Calculated properties

r2SCAN with HSE06 band edges run on Ti3La/HfO2 (remark: a learned potential made the glass; doubtful) finished: hole barrier height = 4.53 eV
r2SCAN+rVV10 run on Cs3TbBi2Te6 [#12] finished: formation energy = -1.05 eV/atom
r²SCAN run on Ag3AuSe2 [#155] finished: maximum polar LO phonon wavenumber = 217 1/cm
optB88-vdW run on K2SrAu4 [R-3m] finished: magnetic moment = 0.00 Bohr magnetons per atom
r²SCAN run on Zr3Fe2Ge2Si [#63] finished: bulk modulus B0 = 141 GPa
r²SCAN run on Ag5ScF8 [C2] finished: me*[010] = 0.48 m₀, conduction-band effective mass at 3° from the normal to the (001) plane = 0.53 m₀, effective mass of electrons at an angle of 3° to the crystallographic a axis = 0.63 m₀
r2SCAN+U run on PbNiPuO6 [#163] finished: Fermi-level density of states g(EF) in the presence of SOC = 0.20 per eV per atom
a dielectric-dependent hybrid+SOC run on BiLuO3/SrSn0.5Ti0.5O3 on LaScO3(001) (remark: this method failed a lab check: barrier for electrons) finished: CBM of the second layer relative to the first layer = 0.154 eV
r²SCAN run on HfCuSi2 [#129], (102) surface plane, top layer CuSi, then Hf finished: γ_surf = 1.78 J m-2
r²SCAN run on ZnMoO4 [#12] finished: computed band gap = 3.83 eV; vs measured: ZnMoO4 (wolframite, P2/c): band gap = 3.22 eV
r2SCAN+rVV10 with HSE06 band edges run on GaSe on TeO2 finished: CBM of the top layer relative to the bottom layer = -0.386 eV
r²SCAN run on La3Cu2Zn7 [R-3m] finished: imaginary part of the interband dielectric function at 3 eV = 9.4, imaginary part of the interband dielectric function at 5 eV = 7.5